DFT results

Calculations on triclinic C6H6CeNO8S (P-1) with r2SCAN+rVV10 yield a gap slope with pressure of -76.0 meV/GPa, a calculated gap slope with log volume of 2.86 eV and a hydrostatic bulk modulus of 37.7 GPa.

With DFT-r2SCAN, we obtain for triclinic ordered Ge0.0625Si0.9375 (P1) a gap slope with pressure of -16.9 meV/GPa, a calculated gap slope with log volume of 1.61 eV and a hydrostatic bulk modulus of 95.5 GPa.

With DFT-r2SCAN, we obtain for rhombohedral La3Mg2Sb3O14 (R-3m) a gap slope with pressure of 44.4 meV/GPa, a calculated gap slope with log volume of -7.10 eV, a calculated least direct gap slope with log volume of -7.04 eV and a hydrostatic bulk modulus of 160 GPa.

Calculations on Zn2MnPN4 (I-42m) with DFT-r2SCAN yield a gap slope with pressure of 11.2 meV/GPa, a calculated gap slope with log volume of -2.11 eV, a calculated least direct gap slope with log volume of -1.68 eV, a log moment slope with log volume of 0.42 and a hydrostatic bulk modulus of 188 GPa.

Calculations on rhombohedral GaSb3(PO4)6 (R3) with DFT-r2SCAN yield a gap slope with pressure of 99.6 meV/GPa, a calculated gap slope with log volume of -7.19 eV, a calculated least direct gap slope with log volume of -7.55 eV and a hydrostatic bulk modulus of 72.2 GPa.

Calculations on BaGeO3 (P212121) with DFT-r2SCAN yield a gap slope with pressure of 54.0 meV/GPa, a calculated gap slope with log volume of -2.98 eV, a calculated least direct gap slope with log volume of -1.65 eV and a hydrostatic bulk modulus of 55.1 GPa.

With DFT-r2SCAN, we obtain for cubic Cs2NaInF6 (Fm-3m) a gap slope with pressure of 83.6 meV/GPa, a calculated gap slope with log volume of -3.39 eV, a calculated least direct gap slope with log volume of -4.16 eV and a hydrostatic bulk modulus of 40.6 GPa.

Calculations on trigonal SrTiV2O8 (P-3m1) with DFT-r2SCAN yield a gap slope with pressure of 11.1 meV/GPa, a calculated gap slope with log volume of -0.89 eV, a calculated least direct gap slope with log volume of -0.89 eV and a hydrostatic bulk modulus of 80.4 GPa.

Calculations on NH4Li(NH3)4PNH2S3·NH3 (P-1) with r2SCAN+rVV10 yield a gap slope with pressure of 122 meV/GPa, a calculated gap slope with log volume of -1.77 eV, a calculated least direct gap slope with log volume of -1.75 eV and a hydrostatic bulk modulus of 14.5 GPa.

Calculations on trigonal LaBiSnO6 (P-31c) with DFT-r2SCAN yield a gap slope with pressure of 34.6 meV/GPa, a calculated gap slope with log volume of -4.25 eV and a hydrostatic bulk modulus of 123 GPa.